First-principles data

compound & space group & case & experiment & functional & remark & result \\
\hline
MgPd2Bi & P4/mmm & - & - & DFT (r2SCAN) & - & ε$_2$^inter(0.5 eV) 47; ε$_2$^inter(0.75 eV) 48; ε$_2$^inter(1 eV) 37; ε$_2$^inter(1.25 eV) 27; ε$_2$^inter(1.5 eV) 24; ε$_2$^inter(2 eV) 21 \\
PtIr$_3$Zr$_4$ & Pm, no. 6 & - & - & DFT (r2SCAN) & - & plasma frequency 3.41 eV; √⟨v_F²⟩ 3.26 ×10⁵ m/s; ρ$_{0λ}$ product 15.2 ×10⁻¹⁶ Ω m²; smallest principal plasma frequency 2.98 eV; ω$_p$,max 3.78 eV; product of bulk resistivity and mean free path (ρ$_{0λ}$) along the optimal axis 12.1 ×10⁻¹⁶ Ω m² \\
InCa$_2$Cs$_3$Cl$_9$ & P$\bar{3}$m1, no. 164 & - & - & r²SCAN+rVV10 shifted to the HSE06 gap & - & refractive index for 589 nm light polarised normal to the c axis 1.76; index of refraction along c at a wavelength of 589 nm 1.78 \\
PrTbYb2S6 & P21/m & - & - & r²SCAN+rVV10 & Two compounds that might be among its lowest competing phases, Pr4Yb11S22 (structure by analogy, space group C2/m, with 37 atoms in its primitive cell) and Tb4Yb11S22 (structure by analogy, space group C2/m, with 37 atoms in its primitive cell), went uncalculated, so the energy above the hull may be too low & distance to the convex hull 27 meV atom⁻¹ \\
Cs2VSe3 & Cmcm & - & - & r²SCAN+rVV10 & - & nearest-neighbour V–Se distance 2.30 Å; nearest-neighbour Cs–Se distance 3.57 Å \\
Tb5Ga3 & I4/mcm & - & - & DFT (r2SCAN) & - & stiffness matrix element C$_{11}$ 106 GPa; stiffness matrix element C$_{12}$ 38.5 GPa; stiffness matrix element C$_{13}$ 45.4 GPa; stiffness matrix element C$_{33}$ 72.6 GPa; stiffness matrix element C$_{44}$ 42.7 GPa; stiffness matrix element C$_{66}$ 41.0 GPa \\
Zn$_2$SrCs$_2$Se$_4$(010) slab & C2/m, no. 12 & 8.5 Å thin film & - & hybrid DFT (HSE06) & - & computed smallest valence-to-conduction band gap at the same k-point 2.224 eV \\
nickel trialuminide & Pmmm, no. 47 & -2.4% (010) biaxial strain & unstrained NiAl3 (Pnma): density = 3.957 g/cm³ (X-ray) & DFT (r2SCAN) & - & lattice parameter along the a axis 2.699 Å; b lattice parameter 3.700 Å; unit-cell parameter c 5.350 Å; D$_{calc}$ 4.340 g cm⁻³; average nearest-neighbor distance 2.584 Å; shortest Ni–neighbor distance in the first coordination shell 2.615 Å \\
CuSrTeF & P4/nmm, no. 129 & +2.4% uniaxial deformation along [100], cell otherwise fixed & - & DFT (r2SCAN) & - & wavenumber of the lowest-lying optical phonon at the Brillouin zone centre (negative if imaginary) -28.91 cm^-1; mean electronic dielectric constant ε$_∞$ 6.029; orientationally averaged refractive index in the long-wavelength limit 2.455 \\
C6H5ClN2O2 & Pc & at 2 GPa & - & HSE06+D3(BJ) & - & computed smallest valence-to-conduction band gap at the same k-point 2.295 eV \\
Tb2OS2 & P21/c & at 300 K & - & DFT (r2SCAN) & - & κ$_{lat}$ 3.7 W/(m·K); isotopically pure κ$_{ph}$ 3.7 W/(m·K); phonon thermal conductivity κ$_{ph}$ in grains of size 100 nm 2.5 W/(m·K); lattice thermal diffusivity 2.0 mm²/s; isochoric heat capacity per unit volume 1.89 MJ/(m³ K); heat-capacity-weighted anharmonic linewidth (% of frequency) 1.5 \\
Ba2SrB18 & P4/mmm & - & - & DFT (r2SCAN) & - & ε$_2$^inter(0.5 eV) 0.00; ε$_2$^inter(0.75 eV) 0.01; ε$_2$^inter(1 eV) 0.03; ε$_2$^inter(1.25 eV) 0.05; ε$_2$^inter(1.5 eV) 0.09; ε$_2$^inter(2 eV) 1.9 \\